Calculated properties

Ta2SiO7 (space group C2) | r²SCAN+rVV10 | net moment per formula unit 0.00 μB
ZnSc2S4 (space group Fd-3m) | r²SCAN+rVV10 | net moment per formula unit 0.00 μB